Formula	Space group	Case	Method	Adsorption energy of whole H2O in r2SCAN [eV]
TiV₂O₄	Cmmm	(201) face	DFT-r2SCAN	-0.85